r2SCAN+rVV10 run on Bi2MnSe4 (C2/m, #12) finished: modulus of rigidity (G) = 17.2 GPa, elastic modulus (E) = 44.8 GPa, Poisson ratio = 0.30, crystal density = 7.09 g/cm3, modulus of hydrostatic compression = 36.1 GPa, universal anisotropy index (5G_V/G_R + K_V/K_R − 6) = 2.9
r²SCAN run on Cu2AlSeS2 (Cc, #9) finished: C11 = 126 GPa, C12 = 61.3 GPa, C13 = 56.7 GPa, C22 = 131 GPa, C23 = 51.9 GPa, C33 = 137 GPa
r2SCAN with HSE06 band edges run on Mg3WN4 (Pmn21, #31), interstitial W finished: transition level ε(5+/4+) measured from the VBM = 0.53 eV, transition level ε(5+/4+) measured down from the CBM = 4.30 eV, transition level ε(3+/2+) measured from the VBM = 2.15 eV, transition level ε(3+/2+) measured down from the CBM = 2.68 eV
r2SCAN+rVV10 run on C14H8Cl5O3PS (P-1, #2) finished: hole band mass in a direction inclined at 15° to [100] = 2.1 mₑ, hole effective mass m_h* at 20° from the b* axis = 7.1 mₑ